First-principles data

At the LAK level, PbTaSbO$_6$ (F-43m, #216) shows a cell volume of 499.5 Å³, a number of atoms in the cell of 36 and a volume per atom of 13.87 Å³. According to LDA, rock-salt CsF (Fm-3m, #225) has a cell volume of 195.8 Å³, a number of formula units Z of 4 and a volume per atom of 24.47 Å³.